DFT results

According to r²SCAN+rVV10, Fm-3m ScSb(100) on a P4/nmm ThOSe(001) substrate, fit 2 has a shortest nearest-neighbour distance across the interface of 3.22 Å and a dipole potential step across the interface of -0.562 eV.
At the r2SCAN level, a (001) slab of hafnium germanate (HfGeO4) (space group I4_1/a) (2 O termination above HfGe) shows an O surface-atom displacement along the outward normal, referenced to the slab center of 0.02 Å.